DFT results

r2SCAN with HSE06 band edges run on tetragonal β-bismuth trioxide, fluorine at the oxygen position, site 8e at 0.18 0.21 0.55 finished: charge-state transition level (+/0) referenced to the VBM = 2.67 eV, charge-state transition level (+/0) under the CBM = 0.00 eV
r2SCAN+rVV10 run on C₁₂H₁₀O₄ in P1̄, No. 2 finished: hole mass 7° off the c-axis = 1.9 m_0, hole eff. mass (9° from a) = 7.5 m_0
DFT-HSE06 run on Li₅AgSb₂O₈ in P4̄, No. 81 finished: cell volume per atom = 12 A^3/atom
r2SCAN+rVV10 shifted to the HSE06 gap run on Na₃Pr₂HoSe₆ in C2/m, No. 12 (remark: 4f levels left out) finished: calculated onset–gap separation (E_onset − E_gap) = 0.77 eV, photon energy hν at the 10 per micron onset of direct absorption = 3.40 eV, optical absorption coefficient for vertical transitions at a wavelength of 589 nm = 0.00 per μm, theoretical maximum power conversion efficiency of a 0.5 μm thick solar cell from direct absorption = 1.9 %